Q: What does HSEsol give for the (010) surface of Rb2Au2SeTe (Amm2) (14.0 Å film) (remark: doubtful: the cells may differ in a second way, such as a distortion that only some of them made, so their differences needn't come from the stated change)?
A: The conduction band minimum below the vacuum level is 2.5 eV.

Task: estimate the r2SCAN result for the (0001) face of CaO6TeZr (P-31c) (top layer a half-occupied layer of Ca, then 3 O, from the bulk band edges).
Answer: conduction band minimum below the vacuum level 2.4 eV

Task: estimate the r2SCAN+rVV10 result for the (110) surface of BaYNO (Pca21) (10.9 Å film).
Answer: conduction band minimum below the vacuum level 1.0 eV

Task: estimate the r2SCAN+rVV10 result for the (150) face of MoO8V2 (Cmm2) (top layer a half-occupied layer of O, then O, from the bulk band edges).
Answer: conduction band minimum below the vacuum level 7.4 eV

Q: What does HSE06 give for the (013) face of GeMg6Sn2 (Immm) (top layer Mg, then 2 Mg, from the bulk band edges)?
A: The conduction band minimum below the vacuum level is 2.9 eV.

Q: What does r2SCAN give for the (001) face of rubidium fluorosulfite (RbSO2F) (P21/m) (top layer F, then S, from the bulk band edges)?
A: The conduction band minimum below the vacuum level is 1.9 eV.

Task: estimate the PBEsol result for the (100) face of HfO4V (C2/m) (12.1 Å film).
Answer: conduction band minimum below the vacuum level 4.3 eV

Task: estimate the HSE06 result for the (10-10) face of LaO6ScTe (P-31c) (top layer Sc (out of ScTe), then 2 O, 2 O, Te (out of ScTe) and 2 O, from the bulk band edges).
Answer: conduction band minimum below the vacuum level 1.6 eV